- RbY2Th6Al14Te2 (R-3m, rhombohedral): r²SCAN cell volume V (hexagonal axes, 75 atoms) 1913 Å³